First-principles data

1. TaNb₂Mn₃ [#123]: PET-OMat-S (machine-learned potential) unit cell volume (Z = 1) 86.61 Å³, volume per atom 14.44 Å³
2. Sc4YN5 [Immm]: SevenNet-0 (machine-learned potential) unit cell volume 244.0 Å³, number of atoms in the cell 20, volume per atom 12.20 Å³
3. MgIn₂S₄ [#111]: TM unit cell volume (7 atoms) 171.5 Å³
4. CaGa₂Se₂Te₂ [#66]: HISS unit cell volume (Z = 4) 802.9 Å³
5. SnSi₃CGe₃ [#160]: GFN1-xTB (tight binding) unit cell volume (hexagonal axes, Z = 3) 488.0 Å³, volume per atom 20.33 Å³
6. CuInSbTe₄ [#74]: r2SCAN+D4 unit cell volume 847.0 Å³, number of formula units Z 4
7. Co2CuAl3 [P4/mmm]: BEEF-vdW unit cell volume 73.39 Å³, number of atoms in the cell 6
8. HfTa₅Ir₁₀ [#10]: r²SCAN unit cell volume (Z = 1) 249.9 Å³
9. ZnCd₅Be₂S₄Te₄ [#8]: PET-OMAD-S+D3(BJ) (machine-learned potential) unit cell volume 787.5 Å³, number of formula units Z 2, volume per atom 24.61 Å³
10. MgCuNCl [#119]: GGA-PBEsol unit cell volume 213.1 Å³, number of atoms in the cell 16
11. Hf₃Cu₂Ag [#35]: PET-MAD-S 1.6 (machine-learned potential) unit cell volume (24 atoms) 422.9 Å³, volume per atom 17.62 Å³
12. CdS [#160]: r²SCAN unit cell volume (hexagonal axes) 761.9 Å³, number of formula units Z 15
13. Pd2AgZn [P4/mmm]: r2SCAN+rVV10 unit cell volume 59.00 Å³, number of atoms in the cell 4, volume per atom 14.75 Å³
14. U4Te3O4 [I4/mmm]: MACE-MPA-0 (machine-learned potential) unit cell volume (Z = 2) 442.7 Å³
15. B₂NP [#156]: GGA-PBE unit cell volume 35.40 Å³, number of formula units Z 1
16. BiGa₂₆N₂₇ [#225]: r2SCANh unit cell volume 2071 Å³, number of atoms in the cell 216